DFT results

We ran r2SCAN meta-GGA on K2LaClF4 in P4/mmm and found that its total magnetic moment is 0.00 μB/formula unit.
When orthorhombic scandium platinum telluride (Sc4PtTe) in No. 62 is calculated with r2SCAN meta-GGA, the magnetic moment is 0.00 μB/formula unit.
We ran r²SCAN+U+rVV10 on V3Si2O5(OH)4 in P31m and found that its total magnetic moment is 0.00 μB/formula unit.
We ran r²SCAN+U+rVV10 on monoclinic potassium sodium iron chloride (K3NaFeCl6) in No. 11 (remark: the magnetic order is undecided) and found that its total spin moment is 4.00 μB/formula unit.
When hexagonal Hf2ZrC2N in No. 194 is calculated with r2SCAN meta-GGA, the total spin moment is 0.00 μB per formula unit.
We ran r2SCAN meta-GGA on tetragonal cobalt aluminum silicide (Co5AlSi4) in No. 123 (remark: another spin order may be lower) and found that its magnetic moment is 4.07 μB per formula unit.
When monoclinic lithium magnesium niobium oxide (Li3MgNbO5) in No. 15 is calculated with r²SCAN+U, the net magnetic moment is 0.00 μB per formula unit.
We ran r²SCAN+rVV10 on trigonal In2Ge2S5 in No. 164 and found that its total magnetic moment is 0.00 μB/formula unit.
When orthorhombic KTi12Sn2Bi4Sb8 in No. 25 is calculated with r²SCAN+rVV10, the total magnetic moment is 0.00 μB/formula unit.
We ran r²SCAN+U+rVV10 on rhombohedral bismuth nickel oxide (BiNiO3) in No. 161 and found that its magnetic moment is 1.0 μB/formula unit.
When rhombohedral samarium copper oxide (SmCuO3) in No. 167 is calculated with r2SCAN meta-GGA (remark: 4f moments left out), the net magnetic moment is 0.00 μB/formula unit.
We ran r²SCAN+rVV10 on tetragonal MnCo3Pt2Ni2 intermetallic in No. 115 (remark: another spin order may be lower) and found that its total spin moment is 11.55 μB per formula unit.
We ran r²SCAN+rVV10 on orthorhombic NiGeSb in No. 61 and found that its total spin moment is 0.00 μB per formula unit.
We ran r2SCAN meta-GGA on tetragonal Sc3Mn2Ag intermetallic in No. 123 (remark: doubtful: it relaxed to a cell whose proportions differ from the given one's by over 8%; another spin order may be lower) and found that its net moment per formula unit is 6.49 μB.
When tetragonal magnesium manganese copper sulfide (MgMnCu2S4) in No. 121 is calculated with HSE06 hybrid DFT, the net magnetic moment is 3.00 μB/formula unit.
When rhombohedral nickel iron oxide (Ni3Fe3O8) in No. 166 is calculated with r²SCAN+U, the total magnetic moment per formula unit is 0.00 Bohr magnetons.